Computed values

r²SCAN run on alpha-quartz-type BAsO4 (remark: signs depend on the cell's orientation) finished: ionic Pockels coefficient r11 = -0.06 pm/V, ionic Pockels coefficient r41 = -0.22 pm/V
r²SCAN run on YLu7O12 (space group I2_12_12_1) (remark: signs depend on the cell's orientation) finished: ionic Pockels coefficient r52 = -0.09 pm/V, ionic Pockels coefficient r41 = -0.04 pm/V, ionic Pockels coefficient r63 = -0.02 pm/V
r²SCAN and r²SCAN+rVV10 run on AlPSe3S (space group P1) (remark: signs depend on the cell's orientation) finished: ionic Pockels coefficient r52 = -1.12 pm/V, ionic Pockels coefficient r41 = -0.92 pm/V, ionic Pockels coefficient r63 = -0.47 pm/V, ionic Pockels coefficient r51 = 0.88 pm/V, ionic Pockels coefficient r11 = 0.68 pm/V, ionic Pockels coefficient r22 = 0.21 pm/V
r²SCAN run on ZrTa(PO4)3 (space group R3c) (remark: signs depend on the cell's orientation) finished: ionic Pockels coefficient r33 = 0.64 pm/V, ionic Pockels coefficient r22 = -0.17 pm/V, ionic Pockels coefficient r13 = -0.05 pm/V, ionic Pockels coefficient r51 = 0.18 pm/V
r²SCAN and r²SCAN+rVV10 run on NbOCl3 (space group P-42_1m) (remark: signs depend on the cell's orientation) finished: ionic Pockels coefficient r63 = -0.56 pm/V, ionic Pockels coefficient r41 = -0.41 pm/V
r²SCAN and r²SCAN+rVV10 run on Ba3As2P (space group P-62m) (remark: signs depend on the cell's orientation) finished: ionic Pockels coefficient r11 = -0.26 pm/V
r²SCAN and r²SCAN+rVV10 run on Hg2MgSe2S (space group Cmc2_1) (remark: signs depend on the cell's orientation) finished: ionic Pockels coefficient r33 = -8.17 pm/V, ionic Pockels coefficient r23 = 3.55 pm/V, ionic Pockels coefficient r42 = 2.54 pm/V, ionic Pockels coefficient r13 = 2.47 pm/V, ionic Pockels coefficient r51 = 1.63 pm/V
r²SCAN and r²SCAN+rVV10 run on minyulite (KAl2(PO4)2(OH)·4H2O) (remark: signs depend on the cell's orientation) finished: ionic Pockels coefficient r42 = -2.32 pm/V, ionic Pockels coefficient r51 = -1.23 pm/V, ionic Pockels coefficient r23 = -0.68 pm/V, ionic Pockels coefficient r13 = -0.81 pm/V, ionic Pockels coefficient r33 = -0.47 pm/V